Simulation summary

r2SCAN run on chalcopyrite CdGeP2 (space group I-42d), neutral P vacancy, P-rich finished: defect formation enthalpy ΔHf = 2.10 eV
WC run on ZrTa3C4 (space group I4/mmm), neutral C vacancy (next to 5 Ta and 1 Zr), 40-atom cell, from the pure elements (remark: doubtful: it includes the strain energy of another functional's geometry) finished: defect formation enthalpy ΔHf = 0.67 eV
SevenNet-l3i5 (machine-learned potential) run on HfPd2P2 (space group P-3m1), neutral Hf-on-P antisite, 30-atom cell, from the pure elements finished: defect formation enthalpy ΔHf = 2.17 eV
PET-MAD-S 1.6 (machine-learned potential) run on MgCd5S2Te4 (space group P1), neutral Te vacancy (site 2 of 4), 24-atom cell, from the pure elements finished: defect formation enthalpy ΔHf = 2.31 eV
PBEsol run on TaVMn (space group Imma), neutral Mn vacancy, 36-atom cell, from the pure elements finished: defect formation enthalpy ΔHf = 3.02 eV
HSE06 run on La₂Au₃Cu (space group Pmm2), neutral Cu vacancy defect (v_Cu), 24-atom cell, from the pure elements (remark: doubtful: it includes the strain energy of another functional's geometry) finished: defect formation enthalpy ΔHf = 0.54 eV
OFR2 run on Na₂Pd₃O₄ (space group Immm), neutral Na vacancy defect (v_Na), 36-atom cell, from the pure elements (remark: doubtful: it includes the strain energy of another functional's geometry) finished: defect formation enthalpy ΔHf = 2.18 eV
PBEsol run on Mg14ZnSi (space group P-6m2), neutral Mg vacancy (next to 10 Mg and 2 Si), 32-atom cell, from the pure elements finished: defect formation enthalpy ΔHf = 0.70 eV
PET-OMAD-S (machine-learned potential) run on YZnGa₅ (space group P4/mmm), neutral Ga vacancy defect (v_Ga) (11-fold site), 28-atom cell, from the pure elements finished: defect formation enthalpy ΔHf = 0.44 eV
r2SCAN+SOC run on Zr₂AlN (space group R-3m), neutral antisite Al on the Zr sublattice (Al_Zr), 52-atom cell, from the pure elements finished: defect formation enthalpy ΔHf = 2.05 eV
r2SCAN+U run on Ba₃NiO₄ (space group R-3), neutral Ni vacancy defect (v_Ni), Ni-rich finished: defect formation enthalpy ΔHf = 3.13 eV
r2SCAN run on Ca₃Sn₂Te₄ (space group R-3m), neutral Ca vacancy defect (v_Ca), Ca-rich finished: defect formation enthalpy ΔHf = 5.03 eV
r2SCAN run on CaMgF₄ (space group C2/c), neutral Mg vacancy defect (v_Mg), 24-atom cell, from the pure elements finished: defect formation enthalpy ΔHf = 13.35 eV
r2SCAN run on SrTi₄(AsO₄)₆ (space group R-3), neutral O vacancy defect (v_O), O-rich finished: defect formation enthalpy ΔHf = 2.21 eV
HSE06 run on SnGe4SiN8 (space group F-43m), neutral Ge-on-N antisite (next to 3 Ge and 1 Si), 28-atom cell, from the pure elements (remark: doubtful: it includes the strain energy of another functional's geometry) finished: defect formation enthalpy ΔHf = 5.96 eV
r2SCAN run on Ge(SeO₃)₂ (space group P2₁/c), neutral O vacancy defect (v_O), site 4e at 0.28 0.16 0.98, O-rich finished: defect formation enthalpy ΔHf = 3.13 eV
PBEsol run on MgCd₂SSe₂ (space group Immm), neutral Mg vacancy defect (v_Mg), 30-atom cell, from the pure elements finished: defect formation enthalpy ΔHf = 3.78 eV
r2SCAN run on Y₂CuAg (space group P4/mmm), neutral Cu vacancy defect (v_Cu), Cu-rich finished: defect formation enthalpy ΔHf = 1.12 eV
r2SCAN run on V5Ge3B (space group P63/mcm), neutral Ge vacancy, Ge-rich (remark: ends as V on Ge's site beside a vacancy of V) finished: defect formation enthalpy ΔHf = 3.00 eV
r2SCAN+D4 run on In₇AlP₈ (space group Fmm2), neutral Li interstitial (Liᵢ), 32-atom cell, from the pure elements (remark: doubtful) finished: defect formation enthalpy ΔHf = 0.25 eV
r2SCAN run on In₆WO₁₂ (space group R-3), neutral In vacancy defect (v_In), In-rich finished: defect formation enthalpy ΔHf = 7.82 eV
HSE06 run on CdAl4P4Se (space group R3m), neutral Al vacancy (site 4 of 4), 40-atom cell, from the pure elements (remark: doubtful: it includes the strain energy of another functional's geometry) finished: defect formation enthalpy ΔHf = 5.72 eV
TM run on CaIrCoSi₂ (space group I-4m2), neutral antisite Ca on the Ir sublattice (Ca_Ir), 25-atom cell, from the pure elements (remark: doubtful: it includes the strain energy of another functional's geometry) finished: defect formation enthalpy ΔHf = 4.55 eV
SCAN+rVV10 run on Au7Al3 (space group P63mc), neutral Au vacancy (7-fold site), 40-atom cell, Al-rich (remark: doubtful: it includes the strain energy of another functional's geometry) finished: defect formation enthalpy ΔHf = 0.56 eV